Calculated properties

- cadmium(II) telluride (CdTe), K_i diffusion, q=+1: hybrid DFT (HSE06) E_mig for 3D diffusion 0.95 eV
- zinc monoxide (ZnO), As_i diffusion, q=+3: hybrid DFT (HSE06) (remark: In r2SCAN a form with the displaced host atom further from the guest, or the host further rearranged, lies up to 0.4 eV below the lowest compact form; this method missed its lab check) hopping barrier within the (0 0 1) plane 1.05 eV
- monoclinic hafnium dioxide, Be_i diffusion, q=+2: RPA+ on HSE06's orbitals (remark: this method missed its lab check) E_mig for diffusion along [0 0 1] 0.64 eV
- HfZrO4, Cu migration by the interstitial mechanism, ordered ferroelectric, charge +2, unpaired electrons: 1: RPA+ on r2SCAN's orbitals (remark: this method missed its lab check) E_mig for diffusion along [1 0 0] 1.92 eV
- bixbyite yttrium(III) oxide, As_i diffusion, q=+3: CCSD(T) embedded in RPA+ (remark: this method missed its lab check) barrier to long-range migration in 3D 2.14 eV
- Si3N4, In migration by the interstitial mechanism, β-phase, charge +1: RPA+ on HSE06's orbitals (remark: this method missed its lab check) E_mig for diffusion along [0 0 1] 0.04 eV
- ZnS, Be migration by the interstitial mechanism, zinc-blende, charge +2: RPA+ on r2SCAN's orbitals (remark: this method missed its lab check) barrier to long-range migration in 3D 1.37 eV
- KI, K migration by the vacancy mechanism, rock-salt, charge -1: DFT (r2SCAN) migration barrier for a nearest-neighbor hop of 5.02 Å 0.60 eV
- zinc blende boron nitride, Mn_i diffusion, q=0, unpaired electrons: 1: hybrid DFT (HSE06) (remark: If the spin changes on the way, to 3 unpaired electrons, the barrier in r2SCAN could be as low as 1.60 eV; If the spin changes on the way, to 3 unpaired electrons, the barrier in HSE06 could be as low as 1.38 eV; this method missed its lab check) barrier to long-range migration in 3D 1.82 eV
- Ga2O3, N migration by the vacancy mechanism, β-phase, on O's site, paired with a vacancy of O, charge -1: hybrid DFT (HSE06) (remark: this method missed its lab check) E_mig for diffusion along [0 1 0] 4.11 eV
- aluminium nitride (AlN), Fe_i diffusion, q=0, unpaired electrons: 2: RPA+ on r2SCAN's orbitals (remark: 2 of the search's elastic bands or relaxations gave no result, which could hide a lower path; this method missed its lab check) hopping barrier within the (0 0 1) plane 1.13 eV
- SnO in P4/nmm, K migration by the interstitial mechanism, tetragonal, charge +1: DFT (r2SCAN) barrier to migration along the (0 0 1) plane 0.48 eV, upper limit of the migration energy for three-dimensional diffusion 1.46 eV